Simulation summary

Compound, Symmetry, Method, Energy above the hull (EAH) [meV per atom], Cohesive energy (E_coh) [eV/atom], DOS at the Fermi level [per eV per atom], γ_band [mJ/(mol K²)], Theoretical density [g/cm³]
Ni7Ti6, "R-3m, #166", r2SCAN, 50, 5.03, 0.88, 26.9, 6.87
AlCuGa, "P42/mmc, #131", r2SCAN, 10, 3.60, 0.28, 1.95, 5.66